Calculated properties

- 3C-SiC, complex of a vacant silicon site and an aluminum substitutional on silicon: HSE06 (remark: Al_Si–v_Si(+1) can rearrange into a lower defect; Al_Si–v_Si can rearrange into a lower defect; shallow levels aren't counted) highest stable charge state 1 e